Simulation summary

ditungsten carbide (101) [Pbcn] on a praseodymium oxyselenide (0001) [P-3m1] substrate | r²SCAN+rVV10 (remark: this method failed a lab check: work of separation) | work of separation: 2.18 J/m²
PdPt3P2Te6 in No. 12 | GGA-PBEsol | atomic volume: 22 Å³ per atom
Sr2Ag3GaGe4 in No. 115 | r2SCAN meta-GGA | intensity reflection coefficient at 450 nm: 49 % | intensity reflection coefficient at 550 nm: 51 % | intensity reflection coefficient at 633 nm: 50 % | intensity reflection coefficient at 650 nm: 50 %
CuGa2AsSe2 in Cmc21 | r2SCAN meta-GGA | pressure coefficient of the band gap dE_g/dP: 57.2 meV/GPa | calculated derivative of the band gap with respect to ln V: -3.64 eV | calculated V(∂Eg^dir/∂V): -2.31 eV | bulk modulus B: 63.6 GPa
Rb2HoYO4 in P-3m1 | r2SCAN meta-GGA (remark: 4f levels left out) | energy above the convex hull: 1 meV/atom | theoretical density: 6.00 g/cc
Mg3Zn12SnS16 in No. 217 | the Bethe-Salpeter equation (on r²SCAN's bands) | S1 exciton binding energy (BSE): 0.229 eV
Au3InBi2 in No. 12, Zn(In), 1 in 6 | vdW-DF3-opt2 (remark: doubtful: it includes the strain energy of another functional's geometry) | substitution energy: 0.4 eV
CsLuGeS3 in No. 11 | HSE06 hybrid DFT | calculated direct band gap: 1.86 eV | calculated E_gap with SO coupling: 1.75 eV